At the DFT-r2SCAN level, VMgO3 (Cmcm, #63) shows a unit cell volume of 276.6 Å³, a number of atoms in the cell of 20 and a volume per atom of 13.83 Å³.
At the PET-OMat-S (machine-learned potential) level, VB (Pnma) shows a unit cell volume of 73.11 Å³ and a number of atoms in the cell of 8.
At the TM level, InCo2Ge2 (P-3m1, #164) shows a unit cell volume of 73.97 Å³, a number of atoms in the cell of 5 and a volume per atom of 14.79 Å³.
At the DFT-HSE06 level, RbFeTe2 (I-4m2) shows a unit cell volume of 275.1 Å³, a number of formula units Z of 2 and a volume per atom of 34.39 Å³.
At the rev-vdW-DF2 level, AlS (aluminum monosulfide) (C2/m, #12) shows a unit cell volume of 525.8 Å³, a number of atoms in the cell of 24 and a volume per atom of 21.91 Å³.
According to DFT (LDA), ScInN2 (P4/mmm) has a unit cell volume (4 atoms) of 46.77 Å³.
At the DFT-PBEsol level, ZrB12 (zirconium dodecaboride) (Fm-3m, #225) shows a unit cell volume of 399.7 Å³, a number of formula units Z of 4 and a volume per atom of 7.687 Å³.
According to PET-OMat-S (machine-learned potential), Co6MoTi (P-6m2, #187) has a unit cell volume (Z = 1) of 91.63 Å³ and a volume per atom of 11.45 Å³.
At the DFT-r2SCAN level, TiGe3 (Cmcm, #63) shows a unit cell volume (16 atoms) of 268.3 Å³.
According to SCAN+rVV10, C15 V2Ta has a unit cell volume of 352.5 Å³, a number of atoms in the cell of 24 and a volume per atom of 14.69 Å³.
At the DFT-PBEsol level, AlCrMn (P4/nmm, #129) shows a unit cell volume of 70.26 Å³ and a number of atoms in the cell of 6.
According to r2SCAN+rVV10, SnZnS (P21, #4) has a unit cell volume (78 atoms) of 1885 Å³.
According to DFT-r2SCAN, Ta3NbRu2 (P1) has a unit cell volume (6 atoms) of 99.05 Å³.
According to DFT-PBE, Cs2PtI6 (Fm-3m) has a unit cell volume of 1632 Å³, a number of formula units Z of 4 and a volume per atom of 45.32 Å³.
At the DFT-r2SCAN level, BiIr2TaScSb (I-4, #82) shows a unit cell volume (24 atoms) of 501.4 Å³ and a volume per atom of 20.89 Å³.
According to r2SCAN+rVV10, AlMg4SbTe4 (I-4, #82) has a unit cell volume of 654.4 Å³ and a number of formula units Z of 2.
According to SevenNet-l3i5 (machine-learned potential), Al3LuO6 (R3, #146) has a unit cell volume (hexagonal axes) of 292.2 Å³, a number of atoms in the cell of 30 and a volume per atom of 9.741 Å³.
According to PBE+D3, GaInSe3 (P63/mmc, #194) has a unit cell volume (Z = 2) of 253.8 Å³ and a volume per atom of 25.38 Å³.
At the DFT-PBEsol level, CoRh (P-6m2, #187) shows a unit cell volume of 24.53 Å³ and a number of formula units Z of 1.
At the PET-OMAD-S (machine-learned potential) level, InZnPt2Sr (I-4m2, #119) shows a unit cell volume (10 atoms) of 209.8 Å³.
At the r2SCANh level, Ta2HgBa3O9 (P-3c1, #165) shows a unit cell volume (30 atoms) of 442.2 Å³.
According to WC, ordered Zr0.375Hf0.625Si (Pm, #6) has a unit cell volume of 272.4 Å³ and a number of atoms in the cell of 16.
At the DFT-PBEsol level, CuCo2NbTa2 (I4/mmm, #139) shows a unit cell volume of 334.7 Å³ and a number of formula units Z of 4.
At the MACE-MPA-0 (machine-learned potential) level, OsNaCsO4 (I-4, #82) shows a unit cell volume of 333.7 Å³ and a number of formula units Z of 2.